Simulation summary

Q: What does DFT (r2SCAN) give for InRh2Te3 [P-3m1]?
A: The average Bader volume of In is 21.9 Å^3, the average Bader volume of Rh is 18.9 Å^3 and the average Bader volume of Te is 28.0 Å^3.

Q: What does r2SCAN+rVV10 give for ThAg2Cs2S4 [C2/m, No. 12]?
A: The E(VB) − E(VB−1) is 0.28 eV.

Q: What does DFT (r2SCAN) give for AlPt6Ca2B [R-3m, No. 166]?
A: The Ca-3d N(EF) per eV per Ca atom is 0.16, the Pt-5d N(EF) per eV per Pt atom is 0.27, the Al-3p N(EF) per eV per Al atom is 0.47 and the B-2p N(EF) per eV per B atom is 0.37.

Task: estimate the r2SCAN + SOC result for 1T-TiSe2 [P-3m1, No. 164] (remark: The undoped crystal's own electrons and holes change the coefficient by 10 μV/K or more up to 10²⁰ per cm³ at 300 K, up to 10²¹ at 600 K and up to 10²¹ at 900 K, and the second set's often at heavier doping and lower temperature too. Those values, of which some even have their sign reversed, hang on the overlap, and on giving electrons and holes the same relaxation time. r2SCAN can close a real gap. HSE06 gives these bands no gap).
Answer: S (undoped, 300 K) -15 μV K⁻¹, S (undoped, 600 K) -19 μV K⁻¹ and S (undoped, 900 K) -16 μV K⁻¹

Task: estimate the r2SCAN+rVV10 result for PtSr4AsO [I4mm, No. 107].
Answer: DOS at the Fermi level (SOC included) 0.39 per eV per atom

Task: estimate the DFT (r2SCAN) result for Zr2Cr3Si5 [C2/c].
Answer: ρ 5.45 g/cm³, signed distance to the hull of all other phases (positive above) 73 meV/atom, E_coh 4.98 eV atom⁻¹ and N(EF) 0.39 per eV per atom

Q: What does hybrid DFT (HSE06) give for a pair made of S replacing O and Li replacing Zn in ZnO (remark: Li_Zn–S_O(+5) can rearrange into a lower defect; Li_Zn–S_O(+5) may not be converged; a level of Li_Zn(0) may be missing; Li_Zn probably holds its hole too weakly here; the host may rearrange around S_O(+2))?
A: The E_bind (positive means attraction) for EF at the VBM is 3.31 eV.

Task: estimate the r2SCAN+U result for a random substitutional alloy of Ca0.25Y0.75VO3 [Pnma, No. 62] (remark: One of its two starts of the spins gave no result, and may have been far lower, so its energies are only upper limits).
Answer: average sphere-integrated spin moment magnitude per V atom 1.33 μB

Q: What does r2SCAN+rVV10 give for HfTe5 [Cm, No. 8] (remark: has imaginary modes)?
A: The frequency of the most unstable phonon mode is -18 1/cm, the highest phonon frequency ω_max is 186 1/cm and the highest long-wavelength LO phonon frequency ωLO is 186 1/cm.

Q: What does DFT-PBEsol give for I substituting for Te in LiLuSTe [P3m1] (1 in 9) (remark: doubtful: the moment doesn't fit the electron count, so bands are partly filled on this k-mesh)?
A: The net μ_spin per cell is 0.665 μB and the maximum atom-resolved spin moment is 0.029 μB.

Task: estimate the r2SCAN+rVV10 result for La4N2SeS2 [C2/m].
Answer: bulk modulus K 43 GPa

Q: What does DFT (r2SCAN) give for GaRuCrV [F-43m, No. 216]?
A: The magnetization is 0.43 T and the spin polarization at EF is -94 %.

Q: What does DFT (r2SCAN) give for K3SiF7 [P4/mbm]?
A: The nearest-neighbour Si–F distance is 1.69 Å and the nearest-neighbour K–F distance is 2.64 Å.

Q: What does hybrid DFT (HSE06) give for P migration by the interstitial mechanism in SiGe (ordered zinc-blende, charge +1)?
A: The activation energy for 3D migration is 0.47 eV.

Task: estimate the r2SCAN+DMFT at 600 K with J = 0 eV and a fixed double counting result for MnCo2Ge [Fm-3m, No. 225] (j: 0.0, double counting: fixed, bands: r2scan, kelvin: 600) (remark: with mostly assumed scattering).
Answer: paramagnetic DMFT electronic thermal conductivity at 600 K 20.9 W m⁻¹ K⁻¹

Task: estimate the DFT (r2SCAN) result for IrNbGe [Pnma, No. 62].
Answer: abs(CQ) for Ge 6.93 MHz and position of the highest-frequency peak in the germanium NQR spectrum 1.08 MHz

Q: What does r2SCAN with HSE06 band edges give for Rh vacancy in Hf2RhIrAs2 [Pm] (site 1a at 0.19 0 0.56, in the growth that favours it most)?
A: The defect formation energy at the valence band maximum (q = +1) is 0.62 eV and the defect formation energy at the valence band maximum (q = 0) is 1.18 eV.

Q: What does DFT (r2SCAN) give for Sn4PdRh3Ba2 [P-4m2, No. 115]?
A: The Poisson ratio (ν) is 0.41, the ρ is 8.17 g/cm³, the K is 86.7 GPa and the longitudinal wave velocity is 3.63 km/s.

Task: estimate the r2SCAN+rVV10 result for NaBO4H4 [P21/c, No. 14].
Answer: stiffness matrix element C11 59.1 GPa, stiffness matrix element C12 23.9 GPa, stiffness matrix element C13 23.6 GPa, stiffness matrix element C22 46.7 GPa, stiffness matrix element C23 19.5 GPa and stiffness matrix element C33 56.3 GPa

Task: estimate the r2SCAN+rVV10 result for PtS2 [R-3m, No. 166].
Answer: hull distance 9 meV/atom, E_coh 4.53 eV atom⁻¹, ρ 7.23 g/cm³ and formation enthalpy with spin-orbit coupling -0.438 eV atom⁻¹
In experiments on PtS2 (P-3m1), the cohesive energy is 4.25 eV per atom (heats of formation), the density is 7.66 g/cm³ (298 K) and the formation enthalpy is -26.64 kcal/mol, or -0.3851 eV/atom (298 K).

Q: What does r2SCAN+rVV10 give for C5H3ClCuNS [P21/c, No. 14]?
A: The exfoliation energy is 16.2 meV/Å^2, the exfoliation energy E_exf is 14 meV/atom, the monolayer IP is 3.92 eV and the 1L electron affinity is 2.48 eV.

Task: estimate the DFT-PBEsol result for Al7PSb6 [I-4m2, No. 119] (remark: doubtful).
Answer: total (electronic + ionic) dielectric constant 13

Q: What does r2SCAN+U give for Ba11Fe6O38As8 [R-3m, No. 166]?
A: The shear elastic modulus is 23 GPa and the Young modulus is 61 GPa.

Q: What does r2SCAN with HSE06 band edges give for a Mg interstitial in WMg3O6 [R-3, No. 148] (in the growth environment that most promotes this defect) (remark: further charges may be stable)?
A: The formation energy (EF = Eg/2) is 0.06 eV.